compound & space group & functional & formation energy [eV atom⁻¹] \\
\hline
CdPbS₆Sn₄ & P2/m & MACE-MPA-0 (machine-learned potential) & -0.43 \\